tetragonal Ti3HfP2 (I4mm) / DFT-r2SCAN / elastic constant (C11): 243 GPa / elastic constant (C12): 134 GPa / elastic constant (C13): 96.5 GPa / elastic constant (C33): 326 GPa / elastic constant (C44): 87.4 GPa / elastic constant (C66): 134 GPa